DFT results

Crystal & Symmetry & Method & Result \\
\hline
MgCoIrSn & F-43m & PBEsol+DMFT & electronic heat capacity coefficient γ 12.856 mJ/(mol K²) \\
CH₅ClNO₃PZn & P2₁/c & r²SCAN+rVV10 & isochoric heat capacity (50 K) 38 J/(mol K); isochoric heat capacity (100 K) 78 J/(mol K); isochoric heat capacity (200 K) 127 J/(mol K); isochoric heat capacity (298 K) 159 J/(mol K); isochoric heat capacity (600 K) 222 J/(mol K); isochoric heat capacity (1000 K) 264 J/(mol K) \\
NbAu₄ & I4/m & PBEsol+DMFT & electronic heat capacity coefficient γ 15.075 mJ/(mol K²) \\
Gd(SeO₃)Cl & Pnma & r²SCAN & isochoric heat capacity (50 K) 37.2 J/(mol K); isochoric heat capacity (100 K) 71.4 J/(mol K); isochoric heat capacity (200 K) 105.0 J/(mol K); isochoric heat capacity (298 K) 121.8 J/(mol K); isochoric heat capacity (600 K) 140.4 J/(mol K); isochoric heat capacity (1000 K) 145.8 J/(mol K) \\
LaScSb & I4/mmm & r²SCAN+rVV10 & vibrational entropy (50 K) 15.6 J/(mol K); vibrational entropy (100 K) 46.5 J/(mol K); vibrational entropy (200 K) 90.9 J/(mol K); vibrational entropy (298 K) 119.4 J/(mol K); vibrational entropy (600 K) 170.7 J/(mol K); vibrational entropy (1000 K) 208.8 J/(mol K) \\
Ag2AuZn5 & I4/mmm & r²SCAN & energy above hull 28 meV/atom; cohesive energy 2.15 eV/atom; states at Fermi level 0.23 per eV per atom; unenhanced Sommerfeld coefficient 4.32 mJ/(mol K²); density 10.11 g/cm³; formation energy with spin-orbit coupling -0.092 eV/atom \\
Ca₂MgP₂ & Cmc2₁ & r²SCAN & vibrational entropy (50 K) 8.0 J/(mol K); vibrational entropy (100 K) 36.0 J/(mol K); vibrational entropy (200 K) 94.5 J/(mol K); vibrational entropy (298 K) 137.5 J/(mol K); vibrational entropy (600 K) 220.0 J/(mol K); vibrational entropy (1000 K) 283.0 J/(mol K) \\
TbMg & Pm-3m & r²SCAN & energy above hull 0.0 meV/atom; states at Fermi level 1.31 per eV per atom; unenhanced Sommerfeld coefficient 6.18 mJ/(mol K²); density 5.54 g/cm³ \\
La2NiAl7 & I41md & r²SCAN & energy above hull 13 meV/atom; cohesive energy 4.30 eV/atom; states at Fermi level 0.21 per eV per atom; unenhanced Sommerfeld coefficient 4.9 mJ/(mol K²); density 4.33 g/cm³ \\
TiNiCuIn & F-43m & PBEsol+DMFT & electronic heat capacity coefficient γ 5.744 mJ/(mol K²) \\
SrCaLa₂Ir & P4/mmm & r²SCAN & energy above hull 40 meV/atom; cohesive energy 4.15 eV/atom; states at Fermi level 0.63 per eV per atom; unenhanced Sommerfeld coefficient 7.35 mJ/(mol K²); density 5.22 g/cm³; formation energy with spin-orbit coupling -0.357 eV/atom \\
V5P3N & P63/mcm & r²SCAN & energy above hull 95 meV/atom; cohesive energy 5.19 eV/atom; states at Fermi level 0.59 per eV per atom; unenhanced Sommerfeld coefficient 12.42 mJ/(mol K²); density 5.86 g/cm³ \\
SrGa₂H₂ & P-3m1 & GGA-PBEsol & lowest optical phonon at the zone centre (negative if imaginary) 113.3 cm⁻¹; mean linear thermal expansion coefficient at 300 K 18.08 10⁻⁶/K; mean Grüneisen parameter at 300 K 1.364; heat capacity at constant pressure at 300 K 87.25 J/(mol K); entropy at 298.15 K 119.10 J/(mol K) \\
TaZr2TiN4 & Pmm2 & PBEsol+DMFT & electronic heat capacity coefficient γ 7.304 mJ/(mol K²) \\
Sr2YAu4Ga3 & P-4m2 & r²SCAN & energy above hull 92 meV/atom; cohesive energy 3.67 eV/atom; states at Fermi level 0.44 per eV per atom; unenhanced Sommerfeld coefficient 10.3 mJ/(mol K²); density 9.08 g/cm³; formation energy with spin-orbit coupling -0.698 eV/atom \\
HfCuAg & P4/nmm & r²SCAN & energy above hull 101 meV/atom; cohesive energy 4.40 eV/atom; states at Fermi level 0.33 per eV per atom; unenhanced Sommerfeld coefficient 2.37 mJ/(mol K²); density 11.6 g/cm³; formation energy with spin-orbit coupling -0.031 eV/atom \\